With r2SCAN meta-GGA, we obtain for rhombohedral Al₅Ag₂ [#166] a 4d orbital population per Ag atom (occupied states) of 9.8, an E_F-referenced center of mass of the occupied Ag 4d partial DOS of -5.85 eV, a 3p orbital population per Al atom (occupied states) of 2.2 and an E_F-referenced center of mass of the occupied Al 3p partial DOS of -4.41 eV.
With r2SCAN+U, we obtain for orthorhombic FeYb₂SbO₇ [#74] a 5s orbital population per Sb atom (occupied states) of 0.7, a barycentre of the filled part of the Sb 5s band referenced to the valence band edge E_v of -8.78 eV, a 5p orbital population per Sb atom (occupied states) of 1.1, a barycentre of the filled part of the Sb 5p band referenced to the valence band edge E_v of -5.65 eV, a 2p orbital population per O atom (occupied states) of 5.0 and a barycentre of the filled part of the O 2p band referenced to the valence band edge E_v of -3.22 eV.
With r2SCAN meta-GGA, we obtain for cubic Ir₄Cu₃CaO₁₂ [#204] a 3d orbital population per Cu atom (occupied states) of 9.2, an E_F-referenced center of mass of the occupied Cu 3d partial DOS of -2.96 eV, a 5d orbital population per Ir atom (occupied states) of 6.8, an E_F-referenced center of mass of the occupied Ir 5d partial DOS of -3.63 eV, a 2p orbital population per O atom (occupied states) of 5.0 and an E_F-referenced center of mass of the occupied O 2p partial DOS of -5.06 eV.
Calculations on monoclinic C₄H₁₆I₄N₂O₂Sn [#14] with r2SCAN+rVV10 yield a 5p orbital population per Sn atom (occupied states) of 1.4, a barycentre of the filled part of the Sn 5p band referenced to the valence band edge E_v of -3.33 eV, a 2p orbital population per C atom (occupied states) of 2.7, a barycentre of the filled part of the C 2p band referenced to the valence band edge E_v of -6.79 eV, a 2p orbital population per O atom (occupied states) of 4.5 and a barycentre of the filled part of the O 2p band referenced to the valence band edge E_v of -5.40 eV.
With r2SCAN+U, we obtain for Mg6MnCrO8 [P4/mmm] a 3d orbital population per Mn atom (occupied states) of 5.2, an E_F-referenced center of mass of the occupied Mn 3d partial DOS of -5.91 eV, a 3d orbital population per Cr atom (occupied states) of 4.5, an E_F-referenced center of mass of the occupied Cr 3d partial DOS of -3.66 eV, a 2p orbital population per O atom (occupied states) of 5.4 and an E_F-referenced center of mass of the occupied O 2p partial DOS of -7.24 eV.
Calculations on tetragonal Al₃CuGd [#107] with r2SCAN meta-GGA yield a 3p orbital population per Al atom (occupied states) of 2.3 and an E_F-referenced center of mass of the occupied Al 3p partial DOS of -3.18 eV.
With r2SCAN meta-GGA, we obtain for Sc2ZrAs [Cmcm] a 4p orbital population per As atom (occupied states) of 4.1 and an E_F-referenced center of mass of the occupied As 4p partial DOS of -3.61 eV.
With r2SCAN meta-GGA, we obtain for orthorhombic Zn₃CuIr₂ [#65] a 5d orbital population per Ir atom (occupied states) of 8.5, an E_F-referenced center of mass of the occupied Ir 5d partial DOS of -2.64 eV, a 3d orbital population per Cu atom (occupied states) of 9.8, an E_F-referenced center of mass of the occupied Cu 3d partial DOS of -3.25 eV, a 3d orbital population per Zn atom (occupied states) of 10 and an E_F-referenced center of mass of the occupied Zn 3d partial DOS of -7.32 eV.
Calculations on tetragonal Pd₃CoY₄ [#123] with r2SCAN meta-GGA yield a 4d orbital population per Y atom (occupied states) of 2.1, an E_F-referenced center of mass of the occupied Y 4d partial DOS of -2.26 eV, a 3d orbital population per Co atom (occupied states) of 7.8, an E_F-referenced center of mass of the occupied Co 3d partial DOS of -1.94 eV, a 4d orbital population per Pd atom (occupied states) of 9.3 and an E_F-referenced center of mass of the occupied Pd 4d partial DOS of -3.45 eV.
With r2SCAN meta-GGA, we obtain for perovskite GaYO₃ [#62] a 4d orbital population per Y atom (occupied states) of 1.1, a barycentre of the filled part of the Y 4d band referenced to the valence band edge E_v of -2.27 eV, a 4s orbital population per Ga atom (occupied states) of 0.5, a barycentre of the filled part of the Ga 4s band referenced to the valence band edge E_v of -5.56 eV, a 4p orbital population per Ga atom (occupied states) of 0.7 and a barycentre of the filled part of the Ga 4p band referenced to the valence band edge E_v of -3.26 eV.
With r2SCAN meta-GGA, we obtain for orthorhombic WUB₄ [#65] a 2p orbital population per B atom (occupied states) of 2.4 and an E_F-referenced center of mass of the occupied B 2p partial DOS of -4.82 eV.
Calculations on monoclinic AlVTi [#12] with r2SCAN meta-GGA yield a 3d orbital population per Ti atom (occupied states) of 2.9, an E_F-referenced center of mass of the occupied Ti 3d partial DOS of -1.56 eV, a 3d orbital population per V atom (occupied states) of 3.9, an E_F-referenced center of mass of the occupied V 3d partial DOS of -1.63 eV, a 3p orbital population per Al atom (occupied states) of 2.6 and an E_F-referenced center of mass of the occupied Al 3p partial DOS of -2.82 eV.
With r2SCAN meta-GGA, we obtain for rhombohedral LaB₂C [#166] a 5d orbital population per La atom (occupied states) of 1.8, an E_F-referenced center of mass of the occupied La 5d partial DOS of -3.45 eV, a 4f orbital population per La atom (occupied states) of 0.2, an E_F-referenced center of mass of the occupied La 4f partial DOS of -1.83 eV, a 2p orbital population per B atom (occupied states) of 2.3 and an E_F-referenced center of mass of the occupied B 2p partial DOS of -4.26 eV.
With r2SCAN+U, we obtain for monoclinic Cr₂ZnO₆ [#12] a 3d orbital population per Zn atom (occupied states) of 9.9, a barycentre of the filled part of the Zn 3d band referenced to the valence band edge E_v of -5.36 eV, a 3d orbital population per Cr atom (occupied states) of 3.9, a barycentre of the filled part of the Cr 3d band referenced to the valence band edge E_v of -4.58 eV, a 2p orbital population per O atom (occupied states) of 4.8 and a barycentre of the filled part of the O 2p band referenced to the valence band edge E_v of -4.01 eV.
With r2SCAN+U, we obtain for monoclinic PuPbSr₂O₆ [#14] a 5f orbital population per Pu atom (occupied states) of 4.7, a barycentre of the filled part of the Pu 5f band referenced to the valence band edge E_v of -2.10 eV, a 2p orbital population per O atom (occupied states) of 4.8 and a barycentre of the filled part of the O 2p band referenced to the valence band edge E_v of -2.66 eV.
With r2SCAN+U, we obtain for monoclinic V₂CuBaNa₂O₈ [#15] a 2p orbital population per O atom (occupied states) of 5.0 and a barycentre of the filled part of the O 2p band referenced to the valence band edge E_v of -2.01 eV.